Ti2VMo6 (C2/m) by r²SCAN → volume of the conventional unit cell (18 atoms) 276.8 Å³, volume per atom 15.38 Å³
Rb2Pt3Tl5 (P6/mmm, #191) by r²SCAN → volume of the conventional unit cell 392.4 Å³, number of formula units Z 1
W2Mo2S3Se5 (P3m1, #156) by GFN1-xTB (tight binding) → volume of the conventional unit cell 221.2 Å³, number of atoms in the cell 12
ScAg3C (Pm-3m) by GGA-PBEsol → volume of the conventional unit cell (Z = 1) 79.46 Å³